DFT results

1. Cu4Ni4Sr3 in I-43m: r²SCAN Sr 4d partial density of states at the Fermi level per eV per Sr atom 0.091, Ni 3d partial density of states at the Fermi level per eV per Ni atom 0.23, Cu 3d partial density of states at the Fermi level per eV per Cu atom 0.042
2. CsRbCuF4 in Cmcm: r2SCAN+U total magnetic moment per atom 0.00 Bohr magnetons per atom
3. In2LaSn2 in Cmcm: r²SCAN interband ε2 at 0.5 eV 137, interband ε2 at 0.75 eV 89, interband ε2 at 1 eV 61, interband ε2 at 1.25 eV 40, interband ε2 at 1.5 eV 31, interband ε2 at 2 eV 22
4. Cl8InPb2Tl in P2/m: r2SCAN+rVV10 absolute value of the nuclear quadrupole coupling constant of indium 43.3 MHz, max. NQR freq. (In) 7.21 MHz
5. Ba4Co in Pm-3m: r²SCAN Poisson's ratio νH in the Hill approximation 0.206, polycrystalline longitudinal elastic wave velocity vl 2.230 km/s, polycrystalline transverse sound velocity 1.357 km/s, elastic Debye temperature θD 122.7 K
6. cubic La(100)/rhombohedral Al2O3(11-23) interface: r2SCAN+rVV10 with HSE06 band edges (remark: this method failed a lab check: a barrier's change between two metals on one substrate) Schottky barrier Φn 3.33 eV, Schottky barrier Φp 4.86 eV
7. hexagonal PtSb(10-10)/h-YInO3(11-20) stack: r2SCAN+rVV10 (remark: this method failed a lab check: work of separation) work of separation per unit area 0.71 J m-2
8. LaPd4Zn6 in P-6m2: r²SCAN average Bader volume per La atom 22.0 Å^3, average Bader volume per Pd atom 19.9 Å^3, average Bader volume per Zn atom 13.9 Å^3
9. AmFr2I6Li in Fm-3m: r2SCAN+rVV10 average Bader volume per Fr atom 47.0 Å^3, average Bader volume per Li atom 4.1 Å^3, average Bader volume per Am atom 21.8 Å^3, average Bader volume per I atom 51.9 Å^3
10. BiO3Rb3 in P213: HSE06 calculated electronic band gap 4.39 eV
11. CrLaO4Sr in I4mm, T = 300 K: r2SCAN+U median mean free path Λ of thermal energy carriers 36 nm, thermal-conductivity-weighted median phonon group velocity 3.5 km/s, median lifetime of the phonons responsible for heat conduction 8.5 ps
12. Au2InSb in P-6m2: r²SCAN (remark: metallic, and in good metals electrons carry most of the heat) electron thermal conductivity ke at 300 K (WF law) 45 W m-1 K-1, bulk-to-shear modulus ratio 3.79, longitudinal wave velocity 3.26 km/s, sound velocity vT (shear mode) 1.44 km/s, mean acoustic wave velocity 1.63 km/s, θ_Debye 171 K, minimum lattice thermal conductivity 0.42 W m-1 K-1
13. Cu3MgCdIn3Si4S16 in Pc: r²SCAN formation energy per atom -0.77 eV per atom
14. InAlP (In fraction 0.375)/Zn0.5625Mg0.4375S0.75Se0.25, strained to GaAs0.3125P0.6875 (110): HSE06 with spin–orbit coupling (remark: this method failed a lab check: barrier for electrons) conduction band offset ΔEc (positive if lower in In0.375Al0.625P) 0.370 eV
15. orthorhombic PdS2(001) grown on orthorhombic perovskite BaTiO3(100): r2SCAN+rVV10 with HSE06 band edges valence band offset ΔEv (positive if lower in BaTiO3) 1.49 eV, conduction band offset ΔEc (positive if lower in BaTiO3) -1.12 eV
16. B3O9ScSr3 in R-3: r2SCAN shifted to the HSE06 gap n∞ 1.73, electronic contribution to the dielectric constant 2.99, refractive index at 589 nm 1.75, long-wavelength Δn 0.015, refractive-index anisotropy at 589 nm 0.016, reciprocal dispersive power 61